DFT results

Crystal	Space group	System	Theory	Remark	Result
Ru4Al3Ge	P4/mmm	on the lattice of Fe4Al3Ge	HSE06	doubtful: a control may not isolate what it is meant to, or may not be quite as described	lowest Γ-point phonon frequency excluding acoustic modes (imaginary reported as negative) 115.9 1/cm
TiSnNbO6	P-31c	-	r2SCAN+U	-	CIELAB lightness 36; CIELAB red-green coordinate a* 4; CIELAB b* -7; chroma in the CIE L*a*b* colour space 8
zinc oxide (ZnO)	P63mc	point defect Zn_i, in the growth that favours it most	r2SCAN with HSE06 band edges	further charges may be stable	defect formation energy at the valence band maximum (q = 0) 3.09 eV
Ca13Ir2	P-1	-	r2SCAN	-	net magnetic moment μ 0.00 Bohr magnetons per atom
CaY2O4	Cmcm	point defect V_O, site 4c at 0 0.47 0.25	r2SCAN with HSE06 band edges	further charges may be stable	emission FWHM at 300 K for hole capture in charge state +1 0.61 eV
AgScS2	P3m1	-	HSE06	-	calculated energy band gap 2.57 eV
Al0.75Ga0.25As0.3125Sb0.6875/InAs on InP(001)	-	-	HSE06 + spin-orbit coupling	-	CBM of InAs relative to Al0.75Ga0.25As0.3125Sb0.6875 -1.140 eV; VBM of Al0.75Ga0.25As0.3125Sb0.6875 relative to InAs 0.167 eV; calculated band gap Eg of Al0.75Ga0.25As0.3125Sb0.6875 1.292 eV; calculated band gap Eg of InAs 0.319 eV
Ba(N3)Br	P21/m	-	r2SCAN	-	zz component of the Ba electric-field-gradient tensor in its principal axis system 0.69 ×10²¹ V/m²; ηQ(Ba) 0.03; magnitude of the Ba quadrupole coupling constant 3.94 MHz; position of the highest-frequency peak in the barium NQR spectrum 1.97 MHz; zz component of the Br electric-field-gradient tensor in its principal axis system 4.30 ×10²¹ V/m²; ηQ(Br) 0.48
Ba2TiTaO6	Fm-3m	-	PBEsol	-	incompressibility 181 GPa
ilmenite-type calcium stannate	-	point defect Li_Ca	DD-RSH-CAM	further charges may be stable	(1+/0) thermodynamic transition level below the conduction band edge 4.81 eV; (0/1-) thermodynamic transition level above the valence band edge 2.21 eV; (0/1-) thermodynamic transition level below the conduction band edge 4.11 eV
Ca7IrN6	Ibam	-	r2SCAN	-	√⟨u_a²⟩ of Ca at 298 K 0.082 Å; root mean square displacement (RMSD) of Ca along the crystallographic b axis at 298 K 0.081 Å; Ca c-axis RMS displacement at 298 K 0.091 Å; √⟨u_a²⟩ of Ir at 298 K 0.065 Å; root mean square displacement (RMSD) of Ir along the crystallographic b axis at 298 K 0.056 Å; Ir c-axis RMS displacement at 298 K 0.077 Å
LaNp4O12	P-1	-	r2SCAN+U	-	distance to the convex hull 62 meV per atom; crystal density 7.21 g/cm^3